Simulation summary

tetragonal Ag2 Cu1 In2 [#139] / SevenNet-0 (machine-learned potential) / volume of the conventional unit cell 196.0 Å³ / number of formula units Z 2
YLuO3 [P3m1] / DFT (PBEsol) / cell volume V 64.28 Å³ / number of formula units Z 1
hexagonal Pd5 Pt1 [#189] / BEEF-vdW / conventional cell volume 95.01 Å³ / number of atoms in the cell 6
monoclinic Ga1 Li2 O4 Rh1 [#10] / SevenNet-0 (machine-learned potential) / volume of the conventional unit cell 76.26 Å³ / number of atoms in the cell 8 / volume per atom 9.532 Å³
trigonal C1 N2 Ta6 [#149] / BLYP / unit cell volume 126.4 Å³ / number of formula units Z 1
tetragonal Cu1 Rh1 Sc1 Si2 [#119] / rSCAN / conventional cell volume (Z = 2) 149.6 Å³ / volume per atom 14.96 Å³
orthorhombic Ge3 Nd2 Rh1 [#25] / r2SCAN meta-GGA / unit-cell volume (6 atoms) 131.8 Å³
hexagonal Bi1 C2 Li1 Zr4 [#187] / r2SCAN meta-GGA / volume of the conventional unit cell (Z = 1) 152.9 Å³
Cd8Hg2Te3SSe6 [Pm] / DFT (PBEsol) / cell volume 594.9 Å³ / number of atoms in the cell 20
rhombohedral P2 Se3 [#166] / PET-OMat-S+D3(BJ) (machine-learned potential) / cell volume V (hexagonal axes) 307.4 Å³ / number of formula units Z 3
trigonal ordered Mg$_{0.125}$Cd$_{0.875}$S [#156] / r2SCAN meta-GGA / unit cell volume 400.6 Å³ / number of atoms in the cell 16 / volume per atom 25.04 Å³
orthorhombic As1 Ga2 P1 [#31] / DFT (PBEsol) / cell volume V 170.6 Å³ / number of formula units Z 2
trigonal Al4 As6 Ga1 In1 [#156] / DFT (PBEsol) (remark: doubtful) / volume of the conventional unit cell (Z = 1) 284.5 Å³
orthorhombic S1 Se1 Zn2 [#38] / DFT-LDA / unit cell volume 151.1 Å³ / number of formula units Z 2 / volume per atom 18.88 Å³
orthorhombic Ca1 Cu2 [#74] / r2SCAN meta-GGA / unit-cell volume (Z = 4) 218.2 Å³
tetragonal Mo2 W1 [#123] / DFT-LDA / unit-cell volume (6 atoms) 90.70 Å³
cubic In2 O1 Sc6 [#225] / r2SCAN meta-GGA / volume of the conventional unit cell (Z = 4) 722.8 Å³
tetragonal Bi3 I1 O4 [#123] / DFT (PBEsol) / unit cell volume 150.5 Å³ / number of atoms in the cell 8
orthorhombic Ca1 I1 Sb1 [#69] / PET-OMat-S (machine-learned potential) / cell volume 808.8 Å³ / number of formula units Z 8
orthorhombic C2 Pt1 S2 Sr5 [#63] / r2SCAN meta-GGA / volume of the conventional unit cell 1103 Å³ / number of formula units Z 4
monoclinic Mg2 N4 Ta1 V1 [#10] / SevenNet-0 (machine-learned potential) / unit cell volume (8 atoms) 81.88 Å³ / volume per atom 10.23 Å³
orthorhombic Mg1 S4 V2 [#58] / HSE06 hybrid DFT / unit cell volume 225.7 Å³ / number of formula units Z 2
tetragonal Al4 Au1 Cu1 Sc6 [#139] / r2SCAN meta-GGA / conventional cell volume (Z = 2) 454.9 Å³ / volume per atom 18.95 Å³
monoclinic ordered Mg$_{0.25}$Cd$_{0.75}$Se$_{0.25}$Te$_{0.75}$ [#6] / HSE06 hybrid DFT / unit cell volume 265.6 Å³ / number of atoms in the cell 8
Cu2ZnGeTe4 [I-4] / r2SCAN+D3(BJ)-ATM / volume of the unit cell 428.7 Å³ / number of formula units Z 2
anatase-type ZrO$_{2}$ [#141] / PET-OMAD-S (machine-learned potential) / volume of the conventional unit cell (12 atoms) 169.9 Å³
rhombohedral In2 N8 Sc5 Y1 [#160] / SevenNet-l3i5+D3(BJ) (machine-learned potential) / volume of the unit cell (hexagonal axes) 576.9 Å³ / number of atoms in the cell 48 / volume per atom 12.02 Å³
monoclinic Be2 S3 Zn1 [#5] / r2SCAN+rVV10 / unit cell volume (Z = 6) 571.0 Å³
epsilon-Cu3Sn [Pmmn] / SevenNet-l3i5 (machine-learned potential) / unit-cell volume (8 atoms) 115.3 Å³
trigonal N1 Ta2 [#164] / r2SCAN meta-GGA / volume of the conventional unit cell (Z = 1) 40.05 Å³ / volume per atom 13.35 Å³
CuZr2Sb3 [P-4m2] / DFT (PBEsol) / unit-cell volume (Z = 1) 128.4 Å³ / volume per atom 21.41 Å³
orthorhombic Cs3 S2 Se2 Ta1 [#42] / MACE-MPA-0 (machine-learned potential) / volume of the conventional unit cell 1275 Å³ / number of formula units Z 4